Computed values

Pb(AsF₆)F in P-1; r2SCAN+rVV10; m*_DOS (electrons): 1.2 m_0; CB effective density of states at room temperature: 3.2e+19 cm⁻³; gap to the next-higher conduction band: 0.53 eV; effective mass (holes): 5.5 m_0; m_dh*: 5.9 m_0; valence band effective density of states N_v at room temperature: 3.6e+20 cm⁻³
Rb3Sb2Br9 in P21/c; r2SCAN+rVV10; m*_DOS (electrons): 2.0 m_0; CB effective density of states at room temperature: 6.9e+19 cm⁻³; gap to the next-higher conduction band: 0.01 eV; effective mass (holes): 1.2 m_0; m_dh*: 1.5 m_0; valence band effective density of states N_v at room temperature: 4.6e+19 cm⁻³